DFT results

Task: estimate the DFT-r2SCAN result for CuPd5Se8 [F-43m, cubic].
Answer: unit cell volume (56 atoms) 1159 Å³ and volume per atom 20.70 Å³

Q: What does DFT (LDA) give for Li5Ni [P-62m, hexagonal]?
A: The unit cell volume is 86.03 Å³ and the number of formula units Z is 1.

Q: What does CHGNet 0.3.0 (machine-learned potential) give for LaSbSc2O6 [R32, rhombohedral]?
A: The unit cell volume (hexagonal axes, 30 atoms) is 397.2 Å³ and the volume per atom is 13.24 Å³.

Q: What does DFT-r2SCAN give for Co3FePdNi3 [P4mm, tetragonal] (remark: doubtful: the cell isn't fully relaxed)?
A: The unit cell volume (Z = 1) is 91.88 Å³.

Task: estimate the DFT-PBEsol result for ordered Zr0.5Ti0.5N [R-3m, rhombohedral].
Answer: unit cell volume (hexagonal axes, 12 atoms) 126.6 Å³

Q: What does r²SCAN+D3(BJ)-ATM give for CaAg3Ge [P4mm, tetragonal]?
A: The unit cell volume (Z = 1) is 103.7 Å³.

Task: estimate the DFT-PBEsol result for DyPt2In [P63/mmc].
Answer: unit cell volume 157.2 Å³ and number of atoms in the cell 8

Task: estimate the DFT-PBE result for Sb2SiO5 [Cmc21, orthorhombic].
Answer: unit cell volume (Z = 4) 447.5 Å³ and volume per atom 13.99 Å³